DFT results

TiMgLi2O4 (I-4m2), neutral Li_i center, 40 atoms/cell / PBEsol (remark: doubtful) / net spin magnetic moment per cell 0.111 Bohr magnetons / largest local magnetic moment (spin contribution) 0.019 Bohr magnetons
Zn12Ge5O24S (P1) / r²SCANh / calculated E_g (direct) 2.84 eV / calculated band gap with SOC 2.78 eV / density ρ 4.77 g/cm³ / energy relative to competing phases 69 meV/atom
Zn6Se2TeS3 (P1) / Stillinger-Weber (force field) / V/N 22.4 Å³ per atom
TaMo3Rh2Co2 (Fmm2) / PBEsol / speed of sound (longitudinal, polycrystalline) 5.950 km s⁻¹ / S-wave velocity of the polycrystalline material 3.035 km s⁻¹ / Debye temperature from elastic constants 423.1 K
Li3NiP2O8 (C2/m) / r²SCAN+U / Fermi-level DOS projected onto Ni 3d orbitals (per eV per Ni atom) 0.39 / Fermi-level DOS projected onto P 3p orbitals (per eV per P atom) 0.006 / Fermi-level DOS projected onto O 2p orbitals (per eV per O atom) 0.28
VIn2ZnO6 (P1) / r²SCAN+U / principal component of the electric field gradient at the zinc site 6.65 ×10²¹ V/m² / asymmetry parameter η of the Zn EFG tensor 0.03 / absolute value of eQV_zz/h at the zinc nucleus 19.6 MHz / maximum zinc nuclear quadrupole resonance (NQR) frequency 5.88 MHz / principal component of the electric field gradient at the vanadium site 6.88 ×10²¹ V/m² / asymmetry parameter η of the V EFG tensor 0.25
Mn2Tl3LiBr9 (P-3m1) / r²SCAN+U+rVV10 / net magnetization 0.60 μ_B/atom
Ag2CuPO4 (P1), +1.6% uniaxial strain along [001], other dimensions held / HSE06 / electron band mass 0.64 m_0
La2Rh3AlSi4 (P-4m2) / r2SCAN / bulk modulus B_0 137 GPa
Ag2AsOF5 (Imm2), -1% biaxial strain in the (001) plane / SevenNet-l3i5 (machine-learned potential) / V/N 18.1 Å³ per atom
ordered W0.25Mo0.75S2 (P-6m2), V_Mo center, 2h position, fractional coordinates 1/3, 2/3, 0.25 / r²SCAN+rVV10 with HSE06 band edges / ZPL of the conduction-band-to-defect transition (initial charge state -1) 0.86 eV / E_rel (e⁻ capture at q = -1) 0.18 eV / avg. phonon energy (e⁻ capture at q = -1) 10 meV / HR factor S, lower limit (e⁻ capture, charge state -1) 18.4 / classical barrier for nonradiative electron capture in the -1 charge state 0.63 eV / vertical emission energy for radiative electron capture by the -1 state 0.67 eV
K2NaGaAs2 (Ibam) / r²SCAN+rVV10 / electron DOS mass m_de 0.20 m_0 / conduction band effective density of states N_c at 300 K 2.2e+18 cm⁻³ / splitting between the lowest and second-lowest conduction bands 0.37 eV / effective mass of a hole (m*_h) 1.5 m_0 / density of states effective mass of holes 3.5 m_0 / N_V (300 K) 1.7e+20 cm⁻³